At the hybrid DFT (HSE06) level, La3Zn2Ga [P4/mmm] shows a lowest optical phonon at the zone centre (negative if imaginary) of 55.64 cm⁻¹.